Q: What does r2SCAN with HSE06 band edges give for Al incorporated on the Si sublattice (Al_Si) in pseudowollastonite-type SrSiO3 (site 8f at 0.12 0.46 0.25) (remark: further charges may be stable)?
A: The transition level above valence band (0/-1) is 2.15 eV and the transition level below conduction band (0/-1) is 4.27 eV.